DFT-r2SCAN run on Pd12Ga3Sb (P4/mmm) finished: volume = 15.0 Å³/atom
DFT-r2SCAN run on LaYRh2 (Amm2, orthorhombic) finished: bulk elastic modulus = 91 GPa
HSE06+D3 run on K4BeAs2 (R-3m, rhombohedral) finished: net magnetization = 0.00 μ_B/atom
r²SCAN with HSE06 band edges run on Ge, substitutional As dopant, in the growth that favours it most (remark: further charges may be stable) finished: formation energy (E_F = E_g/2) = 0.60 eV
DFT-HSE06 run on Rb2ZrF6 (P-3m1, trigonal), F 1s finished: binding energy relative to the valence band maximum = 678.80 eV
r²SCAN with HSE06 band edges run on Rb2Li2SiO4 (P-1, triclinic), Rb-on-Li antisite defect, site 2i at 0.2 0.59 0.42 finished: (+1/0) defect level above the top of the valence band = 1.28 eV, (+1/0) defect level below the bottom of the conduction band = 4.45 eV
DFT-r2SCAN run on ZnSO4 (Pmn21) finished: DOS effective mass m_d* of the conduction band = 0.45 m₀, N_C (300 K) = 7.6e+18 cm⁻³, CB1–CB2 separation = 1.41 eV, effective hole mass = 5.2 m₀, valence band DOS mass = 9.6 m₀, valence-band effective DOS at 300 K = 7.5e+20 cm⁻³
r²SCAN+rVV10 shifted to the HSE06 gap run on CsBeI3 (C2/m, monoclinic) finished: RI (long-wavelength limit) = 1.90, clamped-ion dielectric permittivity ε(∞) = 3.63, 589 nm refractive index = 1.95, optical anisotropy Δn in the long-wavelength limit = 0.035, birefringence value (Δn) at λ = 589 nm = 0.039, V-number = 27
DFT-r2SCAN run on Rb2PO3F (Pnma, orthorhombic) finished: per-atom electron population of the occupied F(2p) states = 5.6, occupied F 2p band center relative to the valence band maximum = -5.31 eV
DFT-r2SCAN run on V2(CN2)N2 (C2/m, monoclinic), (20-1)-oriented surface finished: surface energy per unit area = 0.29 J/m^2
DFT-r2SCAN run on Mn2VO5 (C2/c, monoclinic) finished: volume = 12.2 Å³/atom
Boltzmann equation in r²SCAN run on CdZn4Se4S (Imm2, orthorhombic) finished: Wigner coherence term as a fraction of the total lattice thermal conductivity at 300 K (r2SCAN, Boltzmann transport) = 1.92 %, ratio of κ_L in the most conductive direction to that in the least conductive at 300 K (Boltzmann transport, r²SCAN) = 1.34, r2SCAN BTE phonon thermal conductivity κ_ph in the direction of poorest heat conduction at 300 K = 8.23 W m-1 K-1, mean relative phonon linewidth at 300 K (BTE, r2SCAN) = 1.17 %, avg. lattice thermal conductivity (LTC) at 300 K with the r2SCAN meta-GGA = 9.5 W m-1 K-1
DFT (LDA) run on YbCr4Al8 (I4/mmm), Co substituting for Cr, 25% Co (remark: 4f moments left out) finished: DOS within ~0.4 eV of E_F = 0.786 states/eV per atom, degree of spin polarisation around E_F = 1.38 %, net spin magnetization integrated over the cell = 3.404 μ_B, largest atomic spin magnetic moment = 1.800 μ_B
r²SCAN+rVV10 run on Rb3As2Br9 (P-3m1, trigonal) finished: volume = 32.2 Å³/atom
r²SCAN with HSE06 band edges run on HgCdO2 (R-3m), N on O's site finished: (0/−1) defect level above the top of the valence band = 1.65 eV, (0/−1) defect level below the bottom of the conduction band = 0.27 eV
SevenNet-l3i5 (machine-learned potential) run on RuAgBi2O6 (R3) finished: Hill-averaged shear modulus G_H = 16.98 GPa, Young's modulus (Voigt–Reuss–Hill average) = 46.80 GPa, stiffness matrix element C11 = 125.3 GPa, stiffness matrix element C12 = 103.2 GPa, stiffness matrix element C13 = 41.71 GPa, stiffness matrix element C33 = 54.73 GPa
DFT-r2SCAN run on Ti2Ru3Sb2 (R3m, rhombohedral) (remark: signs depend on the cell's orientation) finished: SHG coefficient d22 = 89.9 pm/V, SHG coefficient d33 = 36.2 pm/V, SHG coefficient d31 = -12.8 pm/V
r²SCAN+rVV10 run on Ag2CdGeTe2Se2 (C2), (001) surface, ending in half a plane of Cd over Te finished: surface energy per unit area = 0.46 J/m^2
DFT-r2SCAN run on ordered Sc3.5In1.5N (Cmmm, orthorhombic) finished: absorption cross section per particle volume (C_abs/V) for a small sphere immersed in water, 400 to 700 nm = 14 μm²/μm³, absorption cross section per particle volume (C_abs/V) for a small sphere immersed in water, 700 to 1350 nm = 4.2 μm²/μm³
DFT-HSE06 run on Sr(ClO2)2 (Ccce, orthorhombic) finished: calculated band gap E_g = 4.05 eV
DFT-r2SCAN run on In2AlAs3 (P63mc), neutral In interstitial, 36-atom cell, from the pure elements (remark: doubtful) finished: defect formation energy = 2.96 eV
DFT-r2SCAN run on HfZr2Co2 (P4/mbm, tetragonal) finished: per-atom electron population of the occupied Hf(5d) states = 3.0, hafnium 5d band centre (filled states only, Fermi level at zero) = -1.82 eV, per-atom electron population of the occupied Zr(4d) states = 3.2, zirconium 4d band centre (filled states only, Fermi level at zero) = -2.07 eV, per-atom electron population of the occupied Co(3d) states = 7.8, cobalt 3d band centre (filled states only, Fermi level at zero) = -2.05 eV
DFT-r2SCAN run on ZrO2, interstitial He diffusion, monoclinic, neutral charge state (remark: this method missed its lab check) finished: migration energy within the (1 0 0) plane = 1.62 eV
r²SCAN+SOC run on MoMnAs (P-43m, cubic), -0.75% uniaxial strain along [110] finished: DOS within ~0.4 eV of E_F = 0.397 states/eV per atom
DFT-r2SCAN run on Hf3Pt4Zn2 (C2/m, monoclinic) finished: CIE L* = 75, colour parameter a* = 3, color parameter b* = 6, CIELAB chroma C* = 7
r²SCAN+rVV10 run on Hf6CoSe2 (P-62m, hexagonal) finished: formation energy per atom = -0.67 eV per atom
r²SCAN+rVV10 run on Ag2SnTe3 (Cc, monoclinic) finished: Fermi-level density of states g(E_F) in the presence of SOC = 0.006 per eV per atom
r²SCAN+rVV10 run on SeS2 (C2, monoclinic) finished: formation energy per atom = 0.05 eV per atom
r²SCAN+U run on Ba3CoMn2O9 (C2/m) finished: shear modulus = 67.2 GPa, elastic modulus (E) = 170 GPa, Poisson coefficient = 0.26, density = 6.24 g/cm^3, bulk modulus B = 120 GPa, universal anisotropy index A^U = 0.47
r²SCAN with HSE06 band edges run on beta-CdP2 (P43212), Cd vacancy, in the growth that favours it most (remark: further charges may be stable) finished: formation energy (E_F = E_g/2) = 1.70 eV
HISS run on ZnSnBi2 (I-42d, tetragonal) finished: lowest optical phonon frequency at Γ (imaginary shown as negative) = 35.51 cm⁻¹
DFT-r2SCAN run on Hf4AuSb (C2/m, monoclinic) finished: distance between the nearest hafnium and gold atoms = 2.98 Å, distance between the nearest hafnium and antimony atoms = 2.99 Å